{"formula": "Ta3Rh4In", "sg": "Pmma", "xc": "r²SCAN", "C_abs/V of a small sphere in water (400–700 nm) [μm²/μm³]": 12, "C_abs/V of a small sphere in water (700–1350 nm) [μm²/μm³]": 4.2}
{"formula": "La3MgZn8", "sg": "R3m", "xc": "r²SCAN", "C_abs/V of a small sphere in water (400–700 nm) [μm²/μm³]": 13, "C_abs/V of a small sphere in water (700–1350 nm) [μm²/μm³]": 3.1}
{"formula": "Cu3PO4", "sg": "I-42m", "xc": "r²SCAN", "C_abs/V of a small sphere in water (400–700 nm) [μm²/μm³]": 5.0, "C_abs/V of a small sphere in water (700–1350 nm) [μm²/μm³]": 3.0}
{"formula": "La3Ag2Ga7", "sg": "R-3m", "xc": "r²SCAN", "C_abs/V of a small sphere in water (400–700 nm) [μm²/μm³]": 11, "C_abs/V of a small sphere in water (700–1350 nm) [μm²/μm³]": 3.4}
{"formula": "La3Ga2Al9", "sg": "Immm", "xc": "r²SCAN", "C_abs/V of a small sphere in water (400–700 nm) [μm²/μm³]": 11, "C_abs/V of a small sphere in water (700–1350 nm) [μm²/μm³]": 3.7}
{"formula": "CaPtCuSi2", "sg": "I-4m2", "xc": "r²SCAN", "C_abs/V of a small sphere in water (400–700 nm) [μm²/μm³]": 26, "C_abs/V of a small sphere in water (700–1350 nm) [μm²/μm³]": 6.2}
{"formula": "Ag2Au6Sb", "sg": "Cmmm", "xc": "r²SCAN", "C_abs/V of a small sphere in water (400–700 nm) [μm²/μm³]": 23, "C_abs/V of a small sphere in water (700–1350 nm) [μm²/μm³]": 2.1}
{"formula": "Mo4P3", "sg": "Pnma", "xc": "r²SCAN", "C_abs/V of a small sphere in water (400–700 nm) [μm²/μm³]": 11, "C_abs/V of a small sphere in water (700–1350 nm) [μm²/μm³]": 4.1}